Calculated properties

- Cs$_{3}$Ca$_{2}$I$_{2}$Br$_{5}$ in #139: r²SCAN+rVV10 unit cell volume 964.1 Å³, number of formula units Z 2
- Sn5Sb6 in R-3m: r²SCAN unit cell volume (hexagonal axes, Z = 3) 962.3 Å³, volume per atom 29.16 Å³
- Ti$_{2}$NiPd$_{2}$ in #8: EAM (force field) unit cell volume (10 atoms) 154.5 Å³
- Al$_{2}$NAs in #166: PET-OMat-S (machine-learned potential) unit cell volume (hexagonal axes, 24 atoms) 385.6 Å³, volume per atom 16.07 Å³
- SnSi3C4 in Amm2: GFN1-xTB (tight binding) unit cell volume 186.9 Å³, number of atoms in the cell 16
- L21 MnCo$_{2}$Sn: HSE06 (remark: doubtful) unit cell volume (16 atoms) 239.3 Å³
- ZrNiGe in #189: r²SCAN unit cell volume 140.2 Å³, number of atoms in the cell 9
- Cd5OSe4 in I4/mmm: PBEsol unit cell volume 417.1 Å³, number of formula units Z 2
- CaAgCuSi2 in I-4m2: PET-OMat-S (machine-learned potential) unit cell volume 178.8 Å³, number of atoms in the cell 10
- NiAcO$_{3}$ in #221: r²SCAN unit cell volume 59.00 Å³, number of atoms in the cell 5
- Cu2AsBr in R3m: PBE+D3 unit cell volume (hexagonal axes, Z = 3) 249.5 Å³, volume per atom 20.79 Å³
- C$_{8}$H$_{6}$N$_{2}$O$_{2}$Se$_{4}$ in #2: r²SCAN+D3(BJ)-ATM unit cell volume (Z = 1) 290.8 Å³, volume per atom 13.22 Å³
- Al$_{3}$As$_{2}$Sb in #119: r²SCAN unit cell volume (12 atoms) 299.6 Å³, volume per atom 24.97 Å³
- vanadium(III) oxyfluoride in #62: HSE06 unit cell volume 118.3 Å³, number of atoms in the cell 12
- Mg$_{3}$HgO$_{4}$ in #156: r²SCAN unit cell volume 104.6 Å³, number of formula units Z 1, volume per atom 13.07 Å³
- cubic ZrO2 in Fm-3m: r²SCAN+rVV10 unit cell volume 131.3 Å³, number of formula units Z 4, volume per atom 10.94 Å³
- zinc-blende mercury selenide in #216: Stillinger-Weber (force field) unit cell volume 225.2 Å³, number of formula units Z 4
- SrCuSb in #194: PBEsol unit cell volume (Z = 2) 150.8 Å³
- ZrFe$_{4}$Pd in #216: rev-vdW-DF2 unit cell volume (24 atoms) 317.9 Å³
- C18H16N2S4 in P-1: r²SCAN+D3(BJ) unit cell volume 442.2 Å³, number of formula units Z 1, volume per atom 11.06 Å³
- GeP2 in Pbam: r²SCAN unit cell volume (Z = 8) 543.6 Å³
- hexagonal thulium manganite in #185: PBE+U unit cell volume (30 atoms) 373.2 Å³
- Li$_{2}$CuW$_{2}$O$_{8}$ in #2: PBE unit cell volume 146.5 Å³, number of atoms in the cell 13
- Ir$_{2}$AgAuSn$_{8}$ in #139: PBEsol unit cell volume (Z = 2) 549.5 Å³